First-principles data

According to r2SCAN, Al4SrO7 [C2/c] has a vibrational Helmholtz free energy at 50 K of 85 meV/atom, a vibrational Helmholtz free energy at 100 K of 84 meV/atom, a vibrational Helmholtz free energy at 200 K of 77 meV/atom, a vibrational Helmholtz free energy at 298 K of 64 meV/atom, a vibrational Helmholtz free energy at 600 K of -7 meV/atom and a vibrational Helmholtz free energy at 1000 K of -155 meV/atom. According to r2SCAN, Ti5P3 [P6_3/mcm] has a vibrational Helmholtz free energy at 50 K of 48 meV/atom, a vibrational Helmholtz free energy at 100 K of 47 meV/atom, a vibrational Helmholtz free energy at 200 K of 37 meV/atom, a vibrational Helmholtz free energy at 298 K of 18 meV/atom, a vibrational Helmholtz free energy at 600 K of -82 meV/atom and a vibrational Helmholtz free energy at 1000 K of -271 meV/atom. According to r2SCAN, BaBi2Nb2O9 [Cmc21] has a vibrational Helmholtz free energy at 50 K of 57 meV/atom, a vibrational Helmholtz free energy at 100 K of 55 meV/atom, a vibrational Helmholtz free energy at 200 K of 42 meV/atom, a vibrational Helmholtz free energy at 298 K of 21 meV/atom, a vibrational Helmholtz free energy at 600 K of -80 meV/atom and a vibrational Helmholtz free energy at 1000 K of -271 meV/atom. At the r2SCAN+U+rVV10 level, VNICl3 [P-1] shows a vibrational Helmholtz free energy at 50 K of 46 meV/atom, a vibrational Helmholtz free energy at 100 K of 41 meV/atom, a vibrational Helmholtz free energy at 200 K of 23 meV/atom, a vibrational Helmholtz free energy at 298 K of -5 meV/atom, a vibrational Helmholtz free energy at 600 K of -131 meV/atom and a vibrational Helmholtz free energy at 1000 K of -355 meV/atom. According to r2SCAN, TmAsS [Pnma] has a vibrational Helmholtz free energy at 50 K of 32 meV/atom, a vibrational Helmholtz free energy at 100 K of 28 meV/atom, a vibrational Helmholtz free energy at 200 K of 10 meV/atom, a vibrational Helmholtz free energy at 298 K of -20 meV/atom, a vibrational Helmholtz free energy at 600 K of -152 meV/atom and a vibrational Helmholtz free energy at 1000 K of -387 meV/atom. At the r2SCAN+rVV10 level, PbTl4I6 [Pbam] shows a vibrational Helmholtz free energy at 50 K of 6 meV/atom, a vibrational Helmholtz free energy at 100 K of -8 meV/atom, a vibrational Helmholtz free energy at 200 K of -54 meV/atom, a vibrational Helmholtz free energy at 298 K of -111 meV/atom, a vibrational Helmholtz free energy at 600 K of -333 meV/atom and a vibrational Helmholtz free energy at 1000 K of -687 meV/atom. At the r2SCAN+U level, CaFe2Ti2P6O24 [R3] shows a vibrational Helmholtz free energy at 50 K of 90 meV/atom, a vibrational Helmholtz free energy at 100 K of 89 meV/atom, a vibrational Helmholtz free energy at 200 K of 81 meV/atom, a vibrational Helmholtz free energy at 298 K of 68 meV/atom, a vibrational Helmholtz free energy at 600 K of -5 meV/atom and a vibrational Helmholtz free energy at 1000 K of -153 meV/atom. According to r2SCAN, Rb2BiMoO4(PO4) [Ibca] has a vibrational Helmholtz free energy at 50 K of 66 meV/atom, a vibrational Helmholtz free energy at 100 K of 62 meV/atom, a vibrational Helmholtz free energy at 200 K of 46 meV/atom, a vibrational Helmholtz free energy at 298 K of 23 meV/atom, a vibrational Helmholtz free energy at 600 K of -86 meV/atom and a vibrational Helmholtz free energy at 1000 K of -284 meV/atom.